Calculated properties

crystal	space group	functional	result
Pu₂CuAcN₄	#63	r2SCAN meta-GGA	E_hull 0.0 meV per atom; cohesive energy (E_coh) 5.36 eV/atom; DOS at E_F 0.14 per eV per atom; bare Sommerfeld coefficient 2.72 mJ/(mol K²); calculated density 11.58 g/cm3; formation energy with SOC -1.257 eV/atom
BeMnRbAs₂	#119	r2SCAN meta-GGA	E_hull 28 meV per atom; cohesive energy (E_coh) 3.20 eV/atom; DOS at E_F 0.28 per eV per atom; bare Sommerfeld coefficient 3.35 mJ/(mol K²); calculated density 4.33 g/cm3
K2TlNi3F12	R-3m	r2SCAN+U	E_hull 52 meV per atom; DOS at E_F 0.03 per eV per atom; bare Sommerfeld coefficient 1.1 mJ/(mol K²); calculated density 4.24 g/cm3; formation energy with SOC -2.320 eV/atom
CH5S	Cc	r2SCAN+rVV10	E_hull 53 meV per atom; cohesive energy (E_coh) 3.38 eV/atom; DOS at E_F 0.03 per eV per atom; bare Sommerfeld coefficient 0.56 mJ/(mol K²); calculated density 1.05 g/cm3